Calculated properties

According to r²SCAN with HSE06 band edges, fluorine on the oxygen site in brannerite-type MgV2O6 (Wyckoff 4i, x = 0.35, y = 0, z = 0.89, growth conditions giving the defect its lowest formation energy) has a charge-state +1 formation energy (EF at the VB maximum) of -2.11 eV and a charge-state 0 formation energy (EF at the VB maximum) of 0.53 eV.
According to r²SCAN with HSE06 band edges, C on P's site in CuAu-ordered InGaP2 (P-4m2) (in the growth that favours it most) has a charge-state -1 formation energy (EF at the VB maximum) of 2.83 eV.
According to r²SCAN with HSE06 band edges, nitrogen on the oxygen site in BaHfSi3O9 (P-6c2) (Wyckoff site 6k, x = 0.42, y = 0.28, z = 0.25, growth conditions minimizing the defect formation energy) (remark: further charges may be stable) has a charge-state 0 formation energy (EF at the VB maximum) of 2.21 eV and a charge-state -1 formation energy (EF at the VB maximum) of 4.78 eV.
At the r²SCAN with HSE06 band edges level, silicon on the gallium site in alpha-Ga4GeO8 (Wyckoff 4i, x = 0.46, y = 0, z = 0.28, growth conditions giving the defect its lowest formation energy) shows a charge-state +1 formation energy (EF at the VB maximum) of -2.83 eV and a charge-state 0 formation energy (EF at the VB maximum) of 1.38 eV.
At the r²SCAN+rVV10 with HSE06 band edges level, a hydrogen interstitial defect in α-TiNBr (defect formation energy minimized over growth conditions) shows a charge-state +1 formation energy (EF at the VB maximum) of -0.60 eV and a charge-state 0 formation energy (EF at the VB maximum) of 0.99 eV.
According to r²SCAN+rVV10 with HSE06 band edges, N on Te's site in Na3NdSc2Te6 (C2/m) (site 8j at 0.25 0.18 0.27, in the growth that favours it most) has a charge-state +1 formation energy (EF at the VB maximum) of 2.94 eV, a charge-state 0 formation energy (EF at the VB maximum) of 2.35 eV and a charge-state -1 formation energy (EF at the VB maximum) of 2.37 eV.
According to r²SCAN+rVV10 with HSE06 band edges, tin on the indium site in Bi4In2S9 (P-3c1) (defect formation energy minimized over growth conditions) has a charge-state +1 formation energy (EF at the VB maximum) of -0.54 eV and a charge-state -1 formation energy (EF at the VB maximum) of 1.15 eV.
At the r²SCAN with HSE06 band edges level, Bi on Ta's site in CaBi2Ta2O9 (Cmc21) (in the growth that favours it most) shows a charge-state 0 formation energy (EF at the VB maximum) of 0.97 eV, a charge-state -1 formation energy (EF at the VB maximum) of 3.32 eV and a charge-state -2 formation energy (EF at the VB maximum) of 5.40 eV.
At the r²SCAN+rVV10 with HSE06 band edges level, potassium on the barium site in BaMg5Bi4 (P-3m1) (defect formation energy minimized over growth conditions) shows a charge-state 0 formation energy (EF at the VB maximum) of 0.28 eV and a charge-state -1 formation energy (EF at the VB maximum) of 0.29 eV.
At the r²SCAN with HSE06 band edges level, a bismuth-on-indium antisite defect in perovskite BiInO3 (Pna2_1) (defect formation energy minimized over growth conditions) (remark: further charges may be stable) shows a charge-state +2 formation energy (EF at the VB maximum) of -2.16 eV.
At the r²SCAN with HSE06 band edges level, F on O's site in Li8Ta2O9 (P-1) (site 2i at 0.02 0.35 0.86, in the growth that favours it most) (remark: further charges may be stable) shows a charge-state +1 formation energy (EF at the VB maximum) of -3.48 eV and a charge-state 0 formation energy (EF at the VB maximum) of 1.09 eV.
At the r²SCAN with HSE06 band edges level, magnesium on the lanthanum site in LaBiO4 (C2/c) (μi fixed by the host's decomposition phases) (remark: further charges may be stable) shows a charge-state +1 formation energy (EF at the VB maximum) of 1.18 eV and a charge-state -1 formation energy (EF at the VB maximum) of 3.55 eV.